Computed values

compound	symmetry	functional	result
Au10BaSb	Pmmm, #47	DFT (r2SCAN)	partial DOS of Ba 5d states at EF per eV and Ba atom 0.33; partial DOS of Au 5d states at EF per eV and Au atom 0.084; partial DOS of Sb 5s states at EF per eV and Sb atom 0.020; partial DOS of Sb 5p states at EF per eV and Sb atom 1.38
Er5Tl3	I4/mcm	DFT (r2SCAN)	partial DOS of Er 5d states at EF per eV and Er atom 0.53; partial DOS of Tl 6s states at EF per eV and Tl atom 0.011; partial DOS of Tl 6p states at EF per eV and Tl atom 0.18
Ga4Hg3I4	C2/m, #12	r2SCAN+rVV10	partial DOS of Hg 5d states at EF per eV and Hg atom 0.00; partial DOS of Ga 4s states at EF per eV and Ga atom 0.013; partial DOS of Ga 4p states at EF per eV and Ga atom 0.030; partial DOS of I 5p states at EF per eV and I atom 0.010
Bi2CeO4Te	P4/mmm, #123	r2SCAN+U	partial DOS of Te 5p states at EF per eV and Te atom 0.24
Eu2In4NiRh	Amm2, #38	DFT (r2SCAN)	partial DOS of Eu 5d states at EF per eV and Eu atom 0.40; partial DOS of Eu 4f states at EF per eV and Eu atom 1.00; partial DOS of Ni 3d states at EF per eV and Ni atom 0.42; partial DOS of Rh 4d states at EF per eV and Rh atom 0.50; partial DOS of In 5s states at EF per eV and In atom 0.050; partial DOS of In 5p states at EF per eV and In atom 0.39
La2Ni5Pt5	Pmmm	DFT (r2SCAN)	partial DOS of La 5d states at EF per eV and La atom 0.22; partial DOS of La 4f states at EF per eV and La atom 0.044; partial DOS of Ni 3d states at EF per eV and Ni atom 0.87; partial DOS of Pt 5d states at EF per eV and Pt atom 0.37
As3Mn2	R-3c, #167	DFT (r2SCAN)	partial DOS of Mn 3d states at EF per eV and Mn atom 0.42; partial DOS of As 4s states at EF per eV and As atom 0.017; partial DOS of As 4p states at EF per eV and As atom 0.26
PdS2SeY4	P2/m, #10	DFT (r2SCAN)	partial DOS of Y 4d states at EF per eV and Y atom 0.73; partial DOS of Pd 4d states at EF per eV and Pd atom 0.091; partial DOS of Se 4p states at EF per eV and Se atom 0.065; partial DOS of S 3p states at EF per eV and S atom 0.064